First-principles data

We ran DFT (r2SCAN) on HfNbCr in Imma and found that its Nb quadrupolar coupling constant CQ (absolute value) is 39.5 MHz, its frequency of the uppermost Nb NQR line is 6.09 MHz, its EFG Vzz (Cr) is -1.16 ×10²¹ V/m², its η of the EFG at Cr is 0.76, its Cr quadrupolar coupling constant CQ (absolute value) is 4.20 MHz and its frequency of the uppermost Cr NQR line is 2.29 MHz.
We ran r2SCAN+rVV10 on C18H11BF5NO in P-1 and found that its O quadrupolar coupling constant CQ (absolute value) is 8.54 MHz, its frequency of the uppermost O NQR line is 2.56 MHz, its EFG Vzz (N) is 4.04 ×10²¹ V/m², its η of the EFG at N is 0.16, its N quadrupolar coupling constant CQ (absolute value) is 1.99 MHz and its frequency of the uppermost N NQR line is 1.57 MHz.